TcNiSi2 [P21]; r2SCAN meta-GGA; volume of the unit cell (Z = 2) 98.80 Å³
BaCuTeF [P4/nmm]; revPBE+D3; volume of the unit cell 178.5 Å³; number of formula units Z 2; volume per atom 22.31 Å³
YAg2Al2 [I4/mmm]; PBEsol+SOC; volume of the unit cell 195.5 Å³; number of atoms in the cell 10
Ge2N2O [Cmc21]; DFT (PBE); volume of the unit cell 286.0 Å³; number of atoms in the cell 20; volume per atom 14.30 Å³
LaInWO6 [P312]; HSE06 hybrid DFT; volume of the unit cell (9 atoms) 128.5 Å³
BaLaAl6 [Pmma]; r2SCAN meta-GGA; volume of the unit cell 387.4 Å³; number of formula units Z 2
EuPd3O4 [Pm-3n]; r2SCAN meta-GGA; volume of the unit cell 199.5 Å³; number of formula units Z 2; volume per atom 12.47 Å³
Mg3WN4 [Pmn21]; r2SCAN meta-GGA; volume of the unit cell (16 atoms) 205.4 Å³
AlIn5As6 [P-31m]; PET-OMAD-S (machine-learned potential); volume of the unit cell (Z = 1) 267.4 Å³; volume per atom 22.28 Å³
Ti3NbPd2 [P4/mmm]; r2SCAN meta-GGA; volume of the unit cell (6 atoms) 96.84 Å³; volume per atom 16.14 Å³
PbSiGe6 [Amm2]; DFT (PBEsol); volume of the unit cell 402.4 Å³; number of formula units Z 2
Gd2SeCl4 [C2/c]; r2SCAN meta-GGA; volume of the unit cell (28 atoms) 700.3 Å³; volume per atom 25.01 Å³
SrEuMg4Sb4 [P2/m]; PET-OMat-S (machine-learned potential); volume of the unit cell (10 atoms) 303.1 Å³
hexagonal Sb2Te [P-3m1]; r2SCAN+D3(BJ); volume of the unit cell 285.4 Å³; number of formula units Z 3
SrGdAu2Sb2 [P63/mmc]; r2SCAN+rVV10; volume of the unit cell 314.3 Å³; number of atoms in the cell 12; volume per atom 26.19 Å³
MgVO2 [R-3m]; r2SCAN+U; volume of the unit cell (hexagonal axes) 115.9 Å³; number of formula units Z 3
delafossite CuAlO2 [R-3m]; DFT (PBE); volume of the unit cell (hexagonal axes) 123.1 Å³; number of formula units Z 3; volume per atom 10.26 Å³
In3Al3Ga2As8 [Pm]; DFT-LDA; volume of the unit cell 384.6 Å³; number of atoms in the cell 16; volume per atom 24.04 Å³
K2NaPbF8 [P2/m]; r2SCAN meta-GGA; volume of the unit cell (Z = 1) 193.7 Å³
NbReS3Se [P3m1]; PBE+D3(BJ); volume of the unit cell (Z = 1) 110.4 Å³
MgInSi [Cmcm]; r2SCAN meta-GGA; volume of the unit cell 3446 Å³; number of formula units Z 52; volume per atom 22.09 Å³
rock salt hafnium carbide [Fm-3m]; MS2; volume of the unit cell 98.83 Å³; number of formula units Z 4; volume per atom 12.35 Å³
K2PbF2I4 [I4/mmm]; SevenNet-l3i5 (machine-learned potential); volume of the unit cell 645.3 Å³; number of atoms in the cell 18
SnGe2SiO8 [Pmmm]; r2SCAN meta-GGA; volume of the unit cell 116.1 Å³; number of formula units Z 1; volume per atom 9.672 Å³